Computed values

| Crystal | Symmetry | Method | Result |
|---|---|---|---|
| cubic perovskite rubidium lead fluoride | - | r2SCAN shifted to the HSE06 gap with spin–orbit coupling | refractive index extrapolated to infinite wavelength 1.69; ε∞ 2.85; RI at 589 nm 1.75; direct absorption edge (α = 1 μm⁻¹) 2.81 eV; computed E_onset − Eg 0.07 eV; direct absorption edge (α = 10 μm⁻¹) 4.34 eV |
| Ba₂EuCl₇ | P2₁/c | r2SCAN+rVV10 shifted to the HSE06 gap | refractive index extrapolated to infinite wavelength 1.88; ε∞ 3.53; RI at 589 nm 1.62; Δn(λ → ∞) 0.040; Δn(589 nm) 0.968; direct absorption edge (α = 1 μm⁻¹) 1.98 eV |
| K3Nd3US8 | R-3m | r2SCAN+rVV10 shifted to the HSE06 gap | refractive index extrapolated to infinite wavelength 2.06; ε∞ 4.26; RI at 589 nm 2.14; Δn(λ → ∞) 0.163; Δn(589 nm) 0.201; direct absorption edge (α = 1 μm⁻¹) 2.81 eV |
| C₃₈H₂₀N₄O₂ | P1̄ | r2SCAN+rVV10 shifted to the HSE06 gap | refractive index extrapolated to infinite wavelength 2.29; ε∞ 5.27; Δn(λ → ∞) 0.987; Δn(589 nm) 1.649; direct absorption edge (α = 1 μm⁻¹) 1.31 eV; computed E_onset − Eg 0.02 eV |
| Cs₂LiAl₃F₁₂ | R3̄m | r2SCAN shifted to the HSE06 gap | refractive index extrapolated to infinite wavelength 1.44; ε∞ 2.06; RI at 589 nm 1.44; Δn(λ → ∞) 0.002; Δn(589 nm) 0.002; Abbe number 110 |
| K₅Na₃Br₈ | R3̄m | r2SCAN+rVV10 shifted to the HSE06 gap | refractive index extrapolated to infinite wavelength 1.64; ε∞ 2.69; RI at 589 nm 1.67; Δn(λ → ∞) 0.001; Δn(589 nm) 0.001; Abbe number 37 |
| Tl3Bi2NpSe6 | C2/m | r2SCAN+rVV10 shifted to the HSE06 gap | refractive index extrapolated to infinite wavelength 3.41; ε∞ 11.6; RI at 589 nm 4.15; Δn(λ → ∞) 0.059; Δn(589 nm) 0.180; direct absorption edge (α = 1 μm⁻¹) 1.52 eV |
| VSbS₃ | Pnma | r2SCAN+rVV10 shifted to the HSE06 gap | refractive index extrapolated to infinite wavelength 3.26; ε∞ 10.6; RI at 589 nm 3.65; Δn(λ → ∞) 0.179; Δn(589 nm) 0.667; direct absorption edge (α = 1 μm⁻¹) 1.45 eV |
| C₁₂H₁₄N₂O₂S₄ | P2₁/c | r2SCAN+rVV10 shifted to the HSE06 gap | refractive index extrapolated to infinite wavelength 2.07; ε∞ 4.28; RI at 589 nm 2.88; Δn(λ → ∞) 0.846; Δn(589 nm) 2.486; direct absorption edge (α = 1 μm⁻¹) 2.05 eV |
| BaMn₂(PO₄)₂ | C2 | r2SCAN+U shifted to the HSE06 gap | refractive index extrapolated to infinite wavelength 1.62; ε∞ 2.63; RI at 589 nm 1.64; Δn(λ → ∞) 0.007; Δn(589 nm) 0.007; Abbe number 61 |
| Au(AsF₆)F | Imma | r2SCAN shifted to the HSE06 gap | refractive index extrapolated to infinite wavelength 1.57; ε∞ 2.46; RI at 589 nm 1.66; Δn(λ → ∞) 0.240; Δn(589 nm) 0.421; direct absorption edge (α = 1 μm⁻¹) 2.73 eV |
| RbLiNpTe₃ | Cmcm | r2SCAN+rVV10 shifted to the HSE06 gap | refractive index extrapolated to infinite wavelength 2.69; ε∞ 7.25; RI at 589 nm 2.87; Δn(λ → ∞) 0.319; Δn(589 nm) 0.484; direct absorption edge (α = 1 μm⁻¹) 1.55 eV |
| YCoW₂O₈ | P2 | r2SCAN+U shifted to the HSE06 gap | refractive index extrapolated to infinite wavelength 2.32; ε∞ 5.40; RI at 589 nm 2.27; Δn(λ → ∞) 0.114; Δn(589 nm) 0.402; direct absorption edge (α = 1 μm⁻¹) 1.49 eV |
| Tl₂CuNpCl₈ | P2/m | r2SCAN+rVV10 shifted to the HSE06 gap | refractive index extrapolated to infinite wavelength 2.00; ε∞ 4.02; RI at 589 nm 2.24; Δn(λ → ∞) 0.176; Δn(589 nm) 0.305; direct absorption edge (α = 1 μm⁻¹) 1.88 eV |
| Sr5O(AsO4)3 | P63/m | r2SCAN shifted to the HSE06 gap | refractive index extrapolated to infinite wavelength 1.68; ε∞ 2.81; RI at 589 nm 1.69; Δn(λ → ∞) 0.013; Δn(589 nm) 0.016; Abbe number 51 |
| EuMnOSe | Cmc2₁ | r2SCAN shifted to the HSE06 gap | refractive index extrapolated to infinite wavelength 2.48; ε∞ 6.17; RI at 589 nm 2.91; Δn(λ → ∞) 0.036; Δn(589 nm) 0.272; direct absorption edge (α = 1 μm⁻¹) 1.87 eV |